First-principles data

Al$_3$Pd$_2$La in P6/mmm, element: Pd | r2SCAN, initial state alone | average Pd 3d5/2 binding energy in the initial-state approximation 335.92 eV | span of 3d5/2 core-level energies over all palladium sites without final-state effects 0.00 eV